1. HfZr$_3$Sb$_2$P$_2$ (space group P3m1, No. 156): r2SCAN meta-GGA second-order elastic constant C$_{11}$ 187 GPa, second-order elastic constant C$_{12}$ 75.8 GPa, second-order elastic constant C$_{13}$ 93.0 GPa, second-order elastic constant C$_{33}$ 210 GPa, second-order elastic constant C$_{44}$ 114 GPa, second-order elastic constant C$_{14}$ -0.4 GPa
2. CuScTe$_2$ (space group P3m1, No. 156): r²SCAN+rVV10 second-order elastic constant C$_{11}$ 104 GPa, second-order elastic constant C$_{12}$ 46.2 GPa, second-order elastic constant C$_{13}$ 41.2 GPa, second-order elastic constant C$_{33}$ 97.8 GPa, second-order elastic constant C$_{44}$ 24.0 GPa, second-order elastic constant C$_{14}$ 6.8 GPa
3. Na$_2$LiAu$_3$ (space group P6$_3$/mmc, No. 194): r2SCAN meta-GGA second-order elastic constant C$_{11}$ 121 GPa, second-order elastic constant C$_{12}$ 57.8 GPa, second-order elastic constant C$_{13}$ 28.0 GPa, second-order elastic constant C$_{33}$ 71.9 GPa, second-order elastic constant C$_{44}$ 15.6 GPa
4. AgP$_{15}$ (space group P$\bar{1}$, No. 2): r²SCAN+rVV10 second-order elastic constant C$_{24}$ 10.7 GPa, second-order elastic constant C$_{25}$ -4.1 GPa, second-order elastic constant C$_{26}$ 43.2 GPa, second-order elastic constant C$_{34}$ -1.1 GPa, second-order elastic constant C$_{35}$ -1.3 GPa, second-order elastic constant C$_{36}$ 3.6 GPa
5. Mn$_3$Fe (space group Immm, No. 71): r2SCAN meta-GGA second-order elastic constant C$_{11}$ 120 GPa, second-order elastic constant C$_{12}$ 64.9 GPa, second-order elastic constant C$_{13}$ 74.6 GPa, second-order elastic constant C$_{22}$ 161 GPa, second-order elastic constant C$_{23}$ 28.1 GPa, second-order elastic constant C$_{33}$ 214 GPa
6. KCr$_5$S$_8$ (space group C2/m, No. 12): r2SCAN meta-GGA second-order elastic constant C$_{44}$ 39.6 GPa, second-order elastic constant C$_{55}$ 35.4 GPa, second-order elastic constant C$_{66}$ 40.8 GPa, second-order elastic constant C$_{15}$ 4.8 GPa, second-order elastic constant C$_{25}$ 7.5 GPa, second-order elastic constant C$_{35}$ 15.4 GPa
7. C10H6CrO5 (space group P-1): r²SCAN+rVV10 second-order elastic constant C$_{44}$ 7.1 GPa, second-order elastic constant C$_{55}$ 7.3 GPa, second-order elastic constant C$_{66}$ 5.4 GPa, second-order elastic constant C$_{14}$ 2.9 GPa, second-order elastic constant C$_{15}$ -4.3 GPa, second-order elastic constant C$_{16}$ -3.3 GPa
8. SrPdAu$_2$Ge (space group Imm2, No. 44): r2SCAN meta-GGA second-order elastic constant C$_{11}$ 101 GPa, second-order elastic constant C$_{12}$ 60.9 GPa, second-order elastic constant C$_{13}$ 86.6 GPa, second-order elastic constant C$_{22}$ 109 GPa, second-order elastic constant C$_{23}$ 86.4 GPa, second-order elastic constant C$_{33}$ 129 GPa
9. MnV$_3$Sb$_2$(PO$_4$)$_6$ (space group P1, No. 1): r²SCAN+U second-order elastic constant C$_{24}$ -2.1 GPa, second-order elastic constant C$_{25}$ -2.8 GPa, second-order elastic constant C$_{26}$ -1.7 GPa, second-order elastic constant C$_{34}$ 0.0 GPa, second-order elastic constant C$_{35}$ -2.3 GPa, second-order elastic constant C$_{36}$ 0.0 GPa
10. BaIr$_2$Ga$_2$ (space group Fddd, No. 70): r2SCAN meta-GGA second-order elastic constant C$_{11}$ 95.7 GPa, second-order elastic constant C$_{12}$ 71.3 GPa, second-order elastic constant C$_{13}$ 69.7 GPa, second-order elastic constant C$_{22}$ 176 GPa, second-order elastic constant C$_{23}$ 95.9 GPa, second-order elastic constant C$_{33}$ 150 GPa
11. Hf5Ge3 (space group P63/mcm): r2SCAN meta-GGA second-order elastic constant C$_{11}$ 268 GPa, second-order elastic constant C$_{12}$ 112 GPa, second-order elastic constant C$_{13}$ 58.9 GPa, second-order elastic constant C$_{33}$ 276 GPa, second-order elastic constant C$_{44}$ 72.1 GPa
12. Ca$_2$LaBiN (space group P4/mmm, No. 123): r²SCAN+rVV10 second-order elastic constant C$_{11}$ 113 GPa, second-order elastic constant C$_{12}$ 43.1 GPa, second-order elastic constant C$_{13}$ 35.7 GPa, second-order elastic constant C$_{33}$ 140 GPa, second-order elastic constant C$_{44}$ 38.7 GPa, second-order elastic constant C$_{66}$ 58.9 GPa
13. MnCrVSe4 (space group Cm): r2SCAN meta-GGA second-order elastic constant C$_{46}$ 1.8 GPa
14. AgRuO$_3$ (space group R$\bar{3}$, No. 148): r2SCAN meta-GGA (remark: elastically unstable) second-order elastic constant C$_{11}$ 204 GPa, second-order elastic constant C$_{12}$ 114 GPa, second-order elastic constant C$_{13}$ 79.4 GPa, second-order elastic constant C$_{33}$ 111 GPa, second-order elastic constant C$_{44}$ -1.3 GPa, second-order elastic constant C$_{14}$ 6.0 GPa
15. AcHIBr (space group R3m, No. 160): r²SCAN+rVV10 second-order elastic constant C$_{11}$ 68.9 GPa, second-order elastic constant C$_{12}$ 16.8 GPa, second-order elastic constant C$_{13}$ 8.4 GPa, second-order elastic constant C$_{33}$ 24.3 GPa, second-order elastic constant C$_{44}$ 6.8 GPa, second-order elastic constant C$_{14}$ 1.6 GPa
16. C$_{18}$H$_{20}$MnN$_4$O$_8$ (space group P$\bar{1}$, No. 2): r²SCAN+rVV10 second-order elastic constant C$_{24}$ 3.1 GPa, second-order elastic constant C$_{25}$ 0.1 GPa, second-order elastic constant C$_{26}$ 3.9 GPa, second-order elastic constant C$_{34}$ -12.7 GPa, second-order elastic constant C$_{35}$ -29.1 GPa, second-order elastic constant C$_{36}$ 8.9 GPa